DFT results

At the r²SCAN level, Ca2 Pd1 Pt3 Sb4 [P-4m2, tetragonal] shows a resistivity times mean free path along worst axis of 25.7 ×10⁻¹⁶ Ω m².